Simulation summary

With r2SCAN, we obtain for PdZn4La (space group F-43m) a formation enthalpy of -0.3 eV/atom.

Calculations on Ir5Mg2B2As (space group P4/mbm) with r2SCAN yield a formation enthalpy of -0.5 eV/atom.

Calculations on SeO2 (space group P4_2/mnm) with optB88-vdW yield a formation enthalpy of -0.3 eV/atom. Experiment gives SeO2 (P42/mbc) a formation enthalpy of -225.4 kJ/mol (298 K).

With r2SCAN, we obtain for Al2GeSe (space group I-42d) a formation enthalpy of -0.4 eV/atom.

Calculations on Co2Ba2O5 (space group Pnma) with r2SCAN+U yield a formation enthalpy of -2.0 eV/atom.

Calculations on La6Pd2O (space group P21/c) with r2SCAN yield a formation enthalpy of -1.0 eV/atom.

With HSE06, we obtain for ZrZnCu4 (space group F-43m) a formation enthalpy of -0.1 eV/atom.

Calculations on KLiMnBr6 (space group P312) with r2SCAN+U+rVV10 yield a formation enthalpy of -1.1 eV/atom.

Calculations on Mo4SrO12 (space group Im-3m) with r2SCAN+U yield a formation enthalpy of -2.1 eV/atom.

With r2SCAN, we obtain for RuTlO4 (space group Imma) a formation enthalpy of -0.8 eV/atom.

Calculations on InAl2Co3Ir3Sc3 (space group Imm2) with r2SCAN+rVV10 yield a formation enthalpy of -0.7 eV/atom.

Calculations on LaO2 (space group Fm-3m) with RPA@r2SCAN yield a formation enthalpy of -2.8 eV/atom.

Calculations on Ba2Ag2AsBi (space group P-6m2) with PBEsol yield a formation enthalpy of -0.7 eV/atom.

With r2SCANh, we obtain for Nb3KO5F6 (space group P6_322) a formation enthalpy of -3.2 eV/atom.

With r2SCAN, we obtain for CuPtSr2 (space group P2_1/m) a formation enthalpy of -0.5 eV/atom.

With r2SCAN, we obtain for Y6Se3S2 (space group C2/m) a formation enthalpy of -1.9 eV/atom.

Calculations on Zr2Se3 (space group P2_1/m) with r2SCAN yield a formation enthalpy of -1.6 eV/atom.

Calculations on Sn8AuPd (space group C222) (1 + 1 superlattice) with r2SCAN yield a formation enthalpy of -0.1 eV/atom.

Calculations on Ca2GeS4 (space group P2_1) with r2SCAN yield a formation enthalpy of -1.6 eV/atom.

With r2SCAN, we obtain for Au2PdSr6N (space group P2_1/c) a formation enthalpy of -0.6 eV/atom.

Calculations on NiAs-type VS with TPSS yield a formation enthalpy of -0.9 eV/atom. In the lab, it shows a formation enthalpy of -188 kJ/mol (B8, 298 K).

Calculations on RuBaOF4 (space group Pbcm) with r2SCAN yield a formation enthalpy of -2.8 eV/atom.

Calculations on Ni3Al4 (space group I4/mmm) with r2SCAN yield a formation enthalpy of -0.6 eV/atom.

Calculations on W3BiSe6 (space group P-6m2) with r2SCAN yield a formation enthalpy of -0.5 eV/atom.

With r2SCAN, we obtain for Bi4Ba3O12 (space group Im-3m) a formation enthalpy of -1.7 eV/atom.

Calculations on Ni9Ti2Y (space group P4/mmm) with r2SCAN yield a formation enthalpy of -0.3 eV/atom.

Calculations on K3RbO (space group Pmma) with PBEsol yield a formation enthalpy of -0.6 eV/atom.

With r2SCAN, we obtain for a disordered solid solution of IrxNi1−xGe (x = 0.5) (space group Pnma) a formation enthalpy of -0.3 eV/atom.

Calculations on AuKS (space group Cmcm) with r2SCAN+rVV10 yield a formation enthalpy of -0.8 eV/atom.

With HSE06, we obtain for BaSr2CaTe4 (space group Cmmm) a formation enthalpy of -1.9 eV/atom.

With r2SCAN+rVV10, we obtain for MoNbTi2Se8 (space group Cm) (remark: doubtful: it includes the strain energy of another functional's geometry) a formation enthalpy of -1.0 eV/atom.

With PBEsol, we obtain for PbHg3Te4 (space group R3m) a formation enthalpy of -0.1 eV/atom.